| Crystal | Symmetry | System | Theory | DFT (RPBE) adsorption energy for N* [eV] |
|---|---|---|---|---|
| Pt2LaSr2 | R-3, No. 148 | (10-11) facet | RPBE | -0.46 |